Calculated properties

## MgAs₂Cl₂ (space group R3̄m)
DFT-HSE06 results
smallest vertical energy difference, up to 5 eV, between the electron band and the next band near the conduction band edge in HSE06: 1.44 eV